FrNaHgTe2 (#67) was studied in r²SCAN+rVV10, where its mean Bader charge on francium atoms equals 0.79 e, its mean Bader charge on sodium atoms equals 0.82 e, its mean Bader charge on mercury atoms equals 0.04 e and its mean Bader charge on tellurium atoms equals -0.82 e.
Within r²SCAN+rVV10, K3NpSb2Te6 (C2/m) is found to have a mean Bader charge on potassium atoms of 0.79 e, a mean Bader charge on neptunium atoms of 1.67 e, a mean Bader charge on antimony atoms of 0.75 e and a mean Bader charge on tellurium atoms of -0.92 e.